First-principles data

Formula & Space group & System & Functional & Remark & Result & experiment \\
\hline
Tl2InVCl6 & P-1 & - & r2SCAN+U+rVV10 & - & electrons per atom (filled shells, Tl 6s) 1.9; band centre from the valence band top (filled shells, Tl 6s) -3.84 eV; electrons per atom (filled shells, Tl 6p) 0.7; electrons per atom (filled shells, In 5s) 1.8; band centre from the valence band top (filled shells, In 5s) -2.00 eV; electrons per atom (filled shells, In 5p) 0.8 & - \\
Co1 H4 Mg2 & #63 & - & r²SCAN & - & mean electron effective mass 0.81 electron masses & - \\
Al2 N1 Ni1 Zr3 & #227 & - & r²SCAN & - & permittivity at 633 nm (ε1) 3.9; permittivity at 633 nm (ε2) 20 & - \\
Bi2 Cd1 Ge1 & #122 & - & r2SCAN+rVV10 & - & volume 34.2 Å³ per atom & - \\
N6 Sr3 Th2 U1 & #12 & - & r²SCAN & - & electrons per atom (filled shells, U 5f) 2.6; band centre from the Fermi level (filled shells, U 5f) -2.19 eV; electrons per atom (filled shells, N 2p) 4.1; band centre from the Fermi level (filled shells, N 2p) -3.37 eV & - \\
amorphous La$_{20}$Al$_{20}$O$_{60}$ (at.%) & - & N$_{i}$ center, site-to-site average & HSE & this method failed its lab check; a learned potential made the glass & effective correlation energy U (charge 0) 0.46 eV; effective correlation energy U (charge -1) 0.76 eV; effective correlation energy U (charge -2) -0.61 eV & - \\
Ni1 S14 Si2 Y6 & #143 & - & r²SCAN & - & rms displacement along one axis at 0 K (Y) 0.041 Å; rms displacement along one axis at 0 K (Ni) 0.047 Å; rms displacement along one axis at 0 K (Si) 0.047 Å; rms displacement along one axis at 0 K (S) 0.051 Å & - \\
Cl6 Rb3 Y1 & #148 & constrained to the Rb$_{3}$YBr$_{6}$ lattice & GGA-PBEsol & - & lowest optical phonon at the zone centre (negative if imaginary) 40.24 cm⁻¹; mean electronic relative permittivity 2.292; long-wavelength refractive index (mean over directions) 1.514; birefringence (extraordinary less ordinary index) 0.022 & - \\
Ba3 Sn2 & #139 & - & G0W0@r2SCAN & - & lifetime of electrons at 2 eV by G0W0 4.2 fs; inelastic mean free path of electrons at 2 eV by G0W0 1.4 nm; inelastic mean free path of electrons at 5 eV by G0W0 0.6 nm; lifetime of holes at 2 eV by G0W0 2.2 fs; inelastic mean free path of holes at 2 eV by G0W0 0.8 nm & - \\
LaPt3Au9 & C2/m & - & r²SCAN & - & states at Fermi level with spin-orbit coupling 0.26 per eV per atom & - \\
Ca8 Ir2 Zn1 & #8 & - & r²SCAN & - & states at Fermi level with spin-orbit coupling 0.58 per eV per atom; cohesive energy with spin-orbit coupling 3.03 eV/atom & - \\
Co1 Hf4 Zn3 & #123 & - & r²SCAN & - & nearest neighbours (Hf–Co) 2.77 Å; nearest neighbours (Hf–Zn) 2.84 Å & - \\
Al3 Pd4 & #148 & - & r²SCAN & - & mean Bader charge (Pd) -1.36 e; mean Bader charge (Al) 1.81 e & - \\
MgPt4CuAl2 & R-3m & - & r²SCAN & - & formation energy -0.84 eV per atom & - \\
Au3 Mg1 Zn1 & #11 & - & r²SCAN & - & quadrupole coupling size (Zn) 3.28 MHz; highest NQR line (Zn) 0.968 MHz & - \\
SiC (110) (F-43m)/tetragonal CaO$_{2}$ (001) interface & - & - & r2SCAN+rVV10 & - & work of separation 1.99 J/m²; shortest distance across 1.53 Å; interface dipole 0.76 eV & - \\
tetragonal Nb$_{5}$Ge$_{3}$ & - & P as a dilute alloying solute & r²SCAN & it replaces Ge; with a chemical potential of -1.01 eV for the replaced atom & heat of solution from its element -1.80 eV & - \\
Pd2 Sc7 Te2 & #44 & - & r²SCAN & - & net magnetic moment 0.06 μB per atom & - \\
Cu1 O6 Pt1 Sr3 & #15 & at a temperature of 300 K & r²SCAN & - & lattice thermal conductivity 5.1 W/(m K); isotopically pure lattice thermal conductivity 5.1 W/(m K); lattice thermal conductivity in 100 nm grains 3.7 W/(m K); lattice thermal diffusivity 2.1 mm²/s; isochoric heat capacity 2.47 MJ/(m³ K); heat capacity weighted anharmonic linewidth percent of frequency 1.6 & - \\
C5H5ClIN & P21/m & - & r2SCAN+D3(BJ)-ATM & - & computed band gap 2.35 eV & - \\
NaCl-type LaSb & - & treated as non-magnetic & r2SCAN+rVV10 & - & computed band gap 0.00 eV & LaSb (NaCl type, Fm-3m): band gap 0 eV (a metal, no gap) \\
Cu5 In1 Sc6 & #65 & - & r²SCAN & - & colour CIELAB (L*) 69; colour CIELAB (a*) 4; colour CIELAB (b*) 3; colour CIELAB (C*) 5 & - \\
Fe5 O12 Yb3 & #230 & - & r2SCAN+U & - & other spins edge below the valence band top 0.25 eV; other spins edge above the conduction band bottom 1.63 eV & - \\
Hf2N2AtBr & C2/c & - & r2SCAN+D3(BJ) & - & computed band gap 2.31 eV & - \\